First-principles data

| compound | symmetry | system | functional | remark | result |
|---|---|---|---|---|---|
| KBrO4 | Pnma, #62 | - | HSE06, of the electrons alone, at long wavelengths | - | birefringence magnitude 0.003; refraction index 1.486 |
| RbLiLaBr5 | C2/c, #15 | - | r2SCAN+rVV10 | - | average atomic basin volume of rubidium from Bader analysis 30.3 Å³; average atomic basin volume of lithium from Bader analysis 4.0 Å³; average atomic basin volume of lanthanum from Bader analysis 21.7 Å³; average atomic basin volume of bromine from Bader analysis 45.2 Å³ |
| LaVAs2 | P4/nmm, #129 | - | r²SCAN | - | atomic volume 22 Å^3/atom |
| ordered Hg0.5Cd0.5Se0.5S0.5 | R3m, #160 | Cd-site In | DD-RSH-CAM | - | trap level E_t − E_v (+/0) 0.91 eV; trap depth E_c − E_t (+/0) 0.00 eV |
| SrCa2Ag | Pnma, #62 | - | r²SCAN | - | average atomic basin volume of strontium from Bader analysis 28.5 Å³; average atomic basin volume of calcium from Bader analysis 26.9 Å³; average atomic basin volume of silver from Bader analysis 64.9 Å³ |
| a-Al0.25Hf0.125O0.625 | - | Hf-site Ca, mean over sites | r²SCAN | the same calculation in HSE06 failed its lab check; a learned potential made the glass | trap level E_t − E_v (0/-) 0.75 eV; trap level E_t − E_v (-/2-) 0.70 eV; trap level E_t − E_v (0/2-) 0.73 eV |
| WCo2Ir | Cmcm, #63 | - | r²SCAN | - | magnetic moment per atom 0.0 μ_B/atom |
| Nb6C5N | P-31m, #162 | -0.5% biaxial strain in the (0001) plane | PET-OMAD-S (machine-learned potential) | - | atomic volume 11 Å^3/atom |
| SrLaIr4Ge4 | P4/mmm | - | r²SCAN | - | 4d-projected local density of states at the Fermi level per eV per strontium atom 0.41; 5d-projected local density of states at the Fermi level per eV per lanthanum atom 0.86; 4f-projected local density of states at the Fermi level per eV per lanthanum atom 0.078; 5d-projected local density of states at the Fermi level per eV per iridium atom 0.30; 4s-projected local density of states at the Fermi level per eV per germanium atom 0.032; 4p-projected local density of states at the Fermi level per eV per germanium atom 0.19 |
| RhIr2Ga3 | P4/mmm | - | r²SCAN | - | shear modulus μ 75.4 GPa; elastic modulus 204 GPa; ν 0.35; mass density 14 g/cm³; bulk modulus B 234 GPa; universal anisotropy 0.00 |
| MnFeV4O12 | C2, #5 | - | r2SCAN+U and HSE06 | - | static ε_r 9 |
| La2Ag5Zn3 | Ibam, #72 | - | r²SCAN | - | 5d-projected local density of states at the Fermi level per eV per lanthanum atom 1.13; 4f-projected local density of states at the Fermi level per eV per lanthanum atom 0.13; 4d-projected local density of states at the Fermi level per eV per silver atom 0.041; 3d-projected local density of states at the Fermi level per eV per zinc atom 0.006 |
| HfNb8 | C2/m, #12 | - | r²SCAN | - | second-order elastic constant C11 223 GPa; second-order elastic constant C12 125 GPa; second-order elastic constant C13 139 GPa; second-order elastic constant C22 240 GPa; second-order elastic constant C23 124 GPa; second-order elastic constant C33 225 GPa |
| SrAl2C2 | Fddd, #70 | - | r²SCAN | - | mass density 3.94 g/cm³; energy above the convex hull of competing phases -17 meV/atom; cohesive energy E_c 5.08 eV/atom |
| Ti3Au5 | P4/mmm, #123 | - | r²SCAN | - | N(E_F) including spin-orbit coupling 0.57 per eV per atom |
| Zn0.8125Cd0.1875S0.1875Se0.8125/ZnS0.25Se0.75 heterojunction on GaAs(001) | - | - | HSE06 + spin-orbit coupling | - | band offset CBM(second layer) − CBM(first layer) 0.229 eV; band offset VBM(first layer) − VBM(second layer) 0.011 eV; computed bandgap of the first layer 2.183 eV; computed bandgap of the second layer 2.423 eV |
| Rb2NaLuCl6 | Fm-3m, #225 | - | r2SCAN + spin-orbit coupling | - | SOC-induced valence-band spin splitting 0.00 meV; α (VB spin splitting) 0.00 eV Å; magnitude of the conduction-band spin splitting 0.00 meV; spin-splitting parameter α of the conduction band 0.00 eV Å |
| SiGe–a-ZrO1.45N0.36 interface | - | - | r2SCAN with hybrid band edges | a learned potential made the glass; this method failed its lab check | band offset CBM(insulator) − CBM(semiconductor) 1.095 eV; band offset VBM(semiconductor) − VBM(insulator) 2.163 eV |
| Ti4InSiC2 | P-6m2, #187 | - | GGA-PBEsol | - | c33 295.8 GPa; c44 117.6 GPa; VRH Poisson's ratio 0.205; longitudinal sound velocity v_l (polycrystalline) 7.519 km/s; transverse sound velocity v_t of the polycrystalline aggregate 4.582 km/s; Debye temperature from elastic constants 631.0 K |
| FeCo5 | P-62m, #189 | - | mBEEF | - | magnetic moment per atom 1.9 μ_B/atom |
| Sc6CoIr3Sn2 | I4mm, #107 | - | r²SCAN | - | VRH Poisson's ratio 0.299; longitudinal sound velocity v_l (polycrystalline) 4.494 km/s; transverse sound velocity v_t of the polycrystalline aggregate 2.408 km/s; Debye temperature from elastic constants 301.9 K |
| Nd(IO3)3 | P21/c, #14 | O-site S, site 4e at 0.33 0.59 0.88, in equilibrium with the phases into which the crystal would decompose | r2SCAN with HSE06 band edges | further charges may be stable | midgap formation energy 8.52 eV |
| Mn7AuN2 | P4/mmm, #123 | - | r²SCAN | - | shear modulus μ 92.9 GPa; elastic modulus 228 GPa; ν 0.23; mass density 7.93 g/cm³; bulk modulus B 138 GPa; universal anisotropy 0.04 |
| Au5Ag | Cmmm, #65 | +0.5% uniaxial strain along [010] | PET-OMAD-S (machine-learned potential) | without LO-TO splitting | highest-frequency Γ mode without LO–TO splitting 150 1/cm |
| La6Rh4Pd | I-42m, #121 | - | r²SCAN | - | unscreened intraband plasma energy 2.92 eV; minimum Drude plasma frequency over polarization directions 2.55 eV; lowest-energy plasmon 10.75 eV; fraction of incident sunlight absorbed by an opaque specimen 44 %; T_lum (film thickness 10 nm) 23 %; width of the photon-energy range with hyperbolic dispersion 0.00 eV |
| P | Pm, #6 | - | r2SCAN+rVV10 | - | P–P nearest-neighbor distance 2.20 Å |
| Mg5Ga3 | Cmmm, #65 | - | r²SCAN | - | computed band gap E_g 0.0 eV |
| ordered Ga1.5Al0.5O3 | R-3, #148 | H interstitial | r2SCAN with HSE06 band edges | - | trap level E_t − E_v (+/-) 4.89 eV; trap depth E_c − E_t (+/-) 0.39 eV |
| ordered Ta2.5Nb0.5C2 | C2/m, #12 | - | r²SCAN | - | imaginary dielectric function ε_2 (interband only) at 0.5 eV 50; imaginary dielectric function ε_2 (interband only) at 0.75 eV 41; imaginary dielectric function ε_2 (interband only) at 1 eV 30; imaginary dielectric function ε_2 (interband only) at 1.25 eV 27; imaginary dielectric function ε_2 (interband only) at 1.5 eV 27; imaginary dielectric function ε_2 (interband only) at 2 eV 22 |
| Cs2NaZrOF5 | I4mm, #107 | - | r²SCAN | - | in-plane electron effective mass m*_ab 8.6 m_e; electron mass parallel to the c-axis 18 m_e |
| ordered FrBr0.75Cl0.25 | Pm-3m, #221 | - | r2SCAN+rVV10 | - | highest lattice vibrational frequency 113 1/cm; frequency of the highest longitudinal optical (LO) mode at the Γ point 113 1/cm; average phonon frequency 58 1/cm; Debye temperature from the mean phonon frequency 111 K; largest phonon band gap 16 1/cm; ZPE 10.7 meV/atom |
| CsSrNbSe4 | P21/m, #11 | - | r2SCAN+rVV10 shifted to the HSE06 gap | - | principal refractive index at 589 nm (axis nearly normal to the ab plane) 2.48; 589 nm refractive index along an indicatrix axis inclined at 4° to a 2.58; refractive index n_b at 589 nm 2.59 |